Compound & Space group & Case & Method & Calculated bandgap [eV] \\
\hline
rhombohedral Nb5Al2C2N & R-3m, #166 & - & r²SCAN+rVV10 & 0.00 \\
orthorhombic Sc2NiIn2Sn4(100) & Cmmm, #65 & film thickness 6.3 Å & DFT-LDA & 0.00 \\